Calculated properties

Task: estimate the r²SCAN result for AlCuMg in #74.
Answer: lowest zone-center optical phonon frequency (negative if imaginary) 104.1 cm-1

Task: estimate the r²SCAN result for Rb2W3O9(TeO3) in P31c (remark: without LO-TO splitting).
Answer: highest-frequency Γ mode without LO–TO splitting 972 cm-1

Task: estimate the r²SCAN result for the (100) surface of AgCr2S4 in Fd-3m (ending in Ag over 2 S).
Answer: electron work function 5.0 eV

Q: What does r2SCAN with HSE06 band edges give for substitutional Si on the N site (SiN) in β-Ca₃N₂?
A: The PL FWHM (300 K, hole capture, initial charge -1) is 0.37 eV.

Task: estimate the r²SCAN result for MgCu7Al5 in Imm2.
Answer: rms group velocity of electrons at the Fermi energy 6.54 10⁵ m/s, a-axis plasma frequency 4.87 eV, plasma frequency for light polarized along b 3.52 eV and ħω_p,c 3.70 eV

Q: What does r2SCAN+U give for W₃VCs₂O₁₂ in #166?
A: The spontaneous magnetization is 0.043 T.

Q: What does r²SCAN give for Zr3CdO in Pm-3m?
A: The photon-energy span of the hyperbolic band is 0.00 eV, the C* is 6, the CIELAB lightness is 75.7, the CIE a* is 0.00, the b* (yellowness/blueness) is -6 and the lowest plasma energy ħω_p over all polarisations is 3.26 eV.

Q: What does r²SCAN give for Ru₂HgRbO₈ in #12?
A: The formation energy is -0.9 eV per atom.

Q: What does PBEsol+DMFT give for Ni₂La₃N₆ in #139?
A: The largest persistent d-electron local moment in the paramagnet is 0.051 Bohr magnetons, the maximum equal-time d-shell moment is 1.105 Bohr magnetons and the effective mass enhancement is 1.037.

Task: estimate the r²SCAN result for a dilute solid solution of silicon in Ti₃AlN₄ in #221 (remark: it replaces Ti; with a chemical potential of -2.86 eV for the replaced atom).
Answer: solution energy relative to the elemental solute 0.51 eV

Task: estimate the r²SCAN result for Ir₅Ti₄Sc in #123.
Answer: bulk modulus B0 222 GPa

Q: What does PBEsol give for B1 InSe (under biaxial strain of +2.25% in the (001) plane)?
A: The lowest zone-center optical phonon frequency (negative if imaginary) is 69.81 cm-1.

Task: estimate the r²SCAN result for WLaGe₃ in #194.
Answer: small-sphere absorption in water over the 400–700 nm range 8.4 μm²/μm³ and small-sphere absorption in water over the 700–1350 nm range 5.1 μm²/μm³

Task: estimate the r2SCAN+rVV10 shifted to the HSE06 gap result for C7H13InO2 in P-1.
Answer: n(0) 1.68, electronic dielectric constant 2.84, real part of the complex refractive index at 589 nm 1.72, zero-frequency electronic birefringence Δn(0) 0.144, optical birefringence at 589 nm 0.185 and Abbe number Vd 23

Task: estimate the HSE06 result for ZnMg₂O₃ in #164.
Answer: calculated Eg^dir 5.11 eV

Task: estimate the AMSET (on r2SCAN's bands) result for Ga4Se3S in P63/mmc (wavelength: 405, thickness: 500, diameter: 20, bias: 1.2, gap: HSE06, bands: semilocal).
Answer: electron mobility (μe) in the PD 225.6 cm² V⁻¹ s⁻¹ and mobility μp of holes in the photodiode material 90.3 cm² V⁻¹ s⁻¹

Task: estimate the r2SCAN+SOC result for RbZn4P2As in P4/mmm.
Answer: direction-averaged hole mass mh (harmonic mean) 0.322 m₀

Q: What does r2SCAN+SOC give for CdPH in #40?
A: The hole-band spin splitting is 0.00 meV, the spin-splitting parameter α of the valence band is 0.09 eV Å and the conduction-band spin splitting Δc is 0.00 meV.

Task: estimate the r2SCAN+rVV10 result for C₂₆H₃₆N₄O₈Zn in #2.
Answer: calculated E_gap 3.2 eV

Task: estimate the r²SCAN result for BaSrSn in Pnma (at 600 K).
Answer: median phonon mean free path for heat conduction 7.9 nm, median heat-carrier speed 1.5 km/s and median relaxation time of heat-carrying phonons 4.7 ps

As measured, unstrained SiC (phase not stated) has a band gap of 3.25 eV.
Task: estimate the HISS result for 36H-SiC in #156 (under biaxial strain of -0.5% in the (0001) plane).
Answer: calculated E_gap 3.2 eV

Q: What does r2SCAN+SOC give for holes in the valence band of NiP₂Se₆ in #5 (remark: The undoped crystal's own electrons and holes change the coefficient by 10 μV/K or more up to 10¹⁸ per cm³ at 300 K, up to 10²⁰ at 600 K and up to 10²¹ at 900 K, and the second set's often at heavier doping and lower temperature too. Those values, of which some even have their sign reversed, hang on the gap, and on giving electrons and holes the same relaxation time. r2SCAN usually makes a gap too narrow. HSE06 gives these bands a gap of 0.56 eV)?
A: The Seebeck coefficient α for a doping density of 1e+18/cm³ at 900 K is -30 μV K⁻¹, the Seebeck coefficient α for a doping density of 1e+19/cm³ at 900 K is -22 μV K⁻¹, the Seebeck coefficient α for a doping density of 1e+20/cm³ at 900 K is 51 μV K⁻¹ and the Seebeck coefficient α for a doping density of 1e+21/cm³ at 900 K is 154 μV K⁻¹.

Task: estimate the r²SCAN result for Al₁₀Ru₂Hf in #63.
Answer: L* (CIELAB colour) 79, a* (CIELAB colour) 1, CIELAB yellow-blue coordinate b* 1 and chroma in the CIE L*a*b* colour space 1

Q: What does r2SCAN+rVV10 give for ReK₂H₉ in #189?
A: The formation energy is -0.3 eV per atom.